We ran r²SCAN+rVV10 on indium monosulfide (space group No. 12) (at 300 K) and found that its median v_g of heat-carrying phonons along the κ_max direction is 2.1 km/s and its median relaxation time of heat-carrying phonons along the highest-κ direction is 17 ps.
When BaSr₃Bi₂O (space group No. 107) (at 600 K) is calculated with r²SCAN+rVV10, the median v_g of heat-carrying phonons along the κ_max direction is 1.5 km/s and the median relaxation time of heat-carrying phonons along the highest-κ direction is 5.6 ps.
We ran r2SCAN meta-GGA on CuNbO₃F (space group No. 2) (at 600 K) and found that its median v_g of heat-carrying phonons along the κ_max direction is 2.5 km/s and its median relaxation time of heat-carrying phonons along the highest-κ direction is 3.5 ps.
We ran r2SCAN meta-GGA on CuScF₅ (space group No. 15) (at 300 K) and found that its median v_g of heat-carrying phonons along the κ_max direction is 2.8 km/s and its median relaxation time of heat-carrying phonons along the highest-κ direction is 1.7 ps.
When MgMnTeO6 (space group P-31c) (at 600 K) is calculated with r²SCAN+U, the median group velocity of heat-carrying phonons along the direction of lowest thermal conductivity is 2.3 km/s and the median heat-carrier lifetime in the least thermally conductive direction is 5.9 ps.
When B19 WIr (at 600 K) is calculated with r2SCAN meta-GGA, the median v_g of heat-carrying phonons along the κ_max direction is 1.5 km/s and the median relaxation time of heat-carrying phonons along the highest-κ direction is 15 ps.
When BaMg2Sb2 (space group I4/mmm) (at 300 K) is calculated with r²SCAN+rVV10, the median v_g of heat-carrying phonons along the κ_max direction is 1.4 km/s and the median relaxation time of heat-carrying phonons along the highest-κ direction is 4.0 ps.
We ran r2SCAN meta-GGA on Na2PdO3 (space group C2/m) (at 300 K) and found that its median group velocity of heat-carrying phonons along the direction of lowest thermal conductivity is 2.2 km/s and its median heat-carrier lifetime in the least thermally conductive direction is 12 ps.
We ran r2SCAN meta-GGA on sillimanite (Al₂SiO₅) (at 600 K) and found that its median group velocity of heat-carrying phonons along the direction of lowest thermal conductivity is 3.0 km/s and its median heat-carrier lifetime in the least thermally conductive direction is 5.2 ps.
When PbFCl-type calcium fluorochloride (at 300 K) is calculated with r2SCAN meta-GGA, the median group velocity of heat-carrying phonons along the direction of lowest thermal conductivity is 1.7 km/s and the median heat-carrier lifetime in the least thermally conductive direction is 2.2 ps.
We ran r²SCAN+rVV10 on In2Te3 (space group Imm2) (at 600 K) and found that its median group velocity of heat-carrying phonons along the direction of lowest thermal conductivity is 0.86 km/s and its median heat-carrier lifetime in the least thermally conductive direction is 7.5 ps.
We ran r2SCAN meta-GGA on MgZrN₂ (space group No. 62) (at 600 K) and found that its median v_g of heat-carrying phonons along the κ_max direction is 3.9 km/s and its median relaxation time of heat-carrying phonons along the highest-κ direction is 9.3 ps.
We ran r2SCAN meta-GGA on CaCu₃O₄ (space group No. 65) (at 300 K) and found that its median v_g of heat-carrying phonons along the κ_max direction is 3.2 km/s and its median relaxation time of heat-carrying phonons along the highest-κ direction is 2.2 ps.
We ran r2SCAN meta-GGA on anhydrite (calcium sulfate) (at 600 K) and found that its median speed of heat-carrying phonons is 3.3 km/s.
When YbAl2S4 (space group Cccm) (at 300 K) is calculated with r2SCAN meta-GGA, the median v_g of heat-carrying phonons along the κ_max direction is 2.6 km/s and the median relaxation time of heat-carrying phonons along the highest-κ direction is 2.8 ps.
We ran r²SCAN+rVV10 on Ac₂NI₂Cl (space group No. 72) (at 300 K) and found that its median group velocity of heat-carrying phonons along the direction of lowest thermal conductivity is 1.0 km/s and its median heat-carrier lifetime in the least thermally conductive direction is 11 ps.
When holmium oxysulfate (space group No. 15) (at 600 K) is calculated with r2SCAN meta-GGA, the median v_g of heat-carrying phonons along the κ_max direction is 1.8 km/s and the median relaxation time of heat-carrying phonons along the highest-κ direction is 2.1 ps.
When Ge₂B₂O₅ (space group No. 1) (at 600 K) is calculated with r2SCAN meta-GGA, the median v_g of heat-carrying phonons along the κ_max direction is 2.7 km/s and the median relaxation time of heat-carrying phonons along the highest-κ direction is 4.9 ps.
When AgCrTeO₆ (space group No. 9) (at 300 K) is calculated with r2SCAN meta-GGA, the median group velocity of heat-carrying phonons along the direction of lowest thermal conductivity is 1.7 km/s and the median heat-carrier lifetime in the least thermally conductive direction is 14 ps.
When tantalum trisulfide (space group No. 11) (at 600 K) is calculated with r²SCAN+rVV10, the median group velocity of heat-carrying phonons along the direction of lowest thermal conductivity is 1.4 km/s and the median heat-carrier lifetime in the least thermally conductive direction is 42 ps.
We ran r2SCAN meta-GGA on SrPdO₃ (space group No. 63) (at 300 K) and found that its median group velocity of heat-carrying phonons along the direction of lowest thermal conductivity is 2.5 km/s and its median heat-carrier lifetime in the least thermally conductive direction is 22 ps.
We ran r2SCAN meta-GGA on sodium yttrium sulfide (space group No. 166) (at 600 K) and found that its median group velocity of heat-carrying phonons along the direction of lowest thermal conductivity is 1.9 km/s and its median heat-carrier lifetime in the least thermally conductive direction is 6.1 ps.
When Ta₃W(PO₄)₆ (space group No. 146) (at 300 K) is calculated with r²SCAN+U, the median speed of heat-carrying phonons is 3.0 km/s.
We ran r²SCAN+rVV10 on C₂₂H₁₂MnO₈ (space group No. 2) (at 300 K) and found that its median group velocity of heat-carrying phonons along the direction of lowest thermal conductivity is 1.4 km/s and its median heat-carrier lifetime in the least thermally conductive direction is 5.5 ps.